| Compound | Symmetry | System | Method | Remark | Result |
|---|---|---|---|---|---|
| Bi1 Pd15 Zn4 | No. 123 | - | r2SCAN | - | electrons per atom (filled shells, Pd 4d) 9.4; band centre from the Fermi level (filled shells, Pd 4d) -2.60 eV; electrons per atom (filled shells, Zn 3d) 10; band centre from the Fermi level (filled shells, Zn 3d) -6.98 eV; electrons per atom (filled shells, Bi 6s) 1.8; band centre from the Fermi level (filled shells, Bi 6s) -11.07 eV |
| Y2ScGaN4 | I-4m2 | - | HSE06 | - | theoretical band gap 1.69 eV |
| Cu3 Ir1 Mg4 | No. 123 | - | PBEsol | - | density of states within about 0.2 eV of the Fermi level 0.397 states/eV per atom |
| CdI2-type VTe$_{2}$ | - | sheared by +2.25% between the [1-100] and [11-20] axes | rVV10 | - | lowest optical phonon at the zone centre (negative if imaginary) 97.57 cm⁻¹ |
| LiBePO4 | I-4 | - | r²SCAN shifted to the HSE06 gap | - | refractive index at 589 nm (across c) 1.58; refractive index at 589 nm (along c) 1.59 |
| ordered Sr$_{0.5}$Ca$_{1.5}$Ge | No. 26 | at 300 kelvin | r2SCAN | - | cubic forces at classical thermal displacements percent of harmonic 17; four phonon percent of heat carrying phonons scattering 11; tunnelling percent of conductivity 15 |
| GdCo3O6 | C2/m | - | HSE06 | - | sizes of the largest moments within atomic spheres (Gd) 6.87 μB |
| Al8SiO14 | Pmc21 | - | r2SCAN | - | hydrostatic bulk modulus 115 GPa |
| Rb2MnCrS4 | Fddd | - | r²SCAN+rVV10 | - | elastic constant (C44) 6.8 GPa; elastic constant (C55) 6.4 GPa; elastic constant (C66) 14.9 GPa |
| In2Ga4SeS5 | Cm | - | SevenNet-l3i5+D3(BJ) (machine-learned potential) | - | volume 23.8 Å³/atom |
| In1 Y2 Zn2 | No. 127 | - | PBEsol | doubtful | density of states within about 0.2 eV of the Fermi level 0.888 states/eV per atom |
| Mo1 O7 Zr2 | No. 15 | - | r²SCAN+rVV10 | - | volume 14.4 Å³/atom |
| HoRh2 | Fd-3m | - | r2SCAN | - | reflectance (450 nm) 61 %; reflectance (550 nm) 61 %; reflectance (633 nm) 69 %; reflectance (650 nm) 69 % |
| Cd1 Ge1 Te4 Tl2 | No. 121 | - | r²SCAN+rVV10 shifted to the HSE06 gap | - | refractive index at 589 nm (across c) 3.76; refractive index at 589 nm (along c) 4.60 |
| rock-salt CdS | No. 225 | Cd 3d XPS peak, reference: cadmium, in space group 194 | r2SCAN | - | binding energy from the valence band top 404.17 eV; binding energy shift -1.03 eV; initial state part of the shift -2.06 eV; screening part of the shift 1.02 eV |
| ErBi2O4Br | P4/mmm | electrons | HSE06 | - | Seebeck coefficient at 300 K (doping 1e+18 per cm³) -328 μV/K; Seebeck coefficient at 300 K (doping 1e+19 per cm³) -147 μV/K; Seebeck coefficient at 300 K (doping 1e+20 per cm³) -40 μV/K |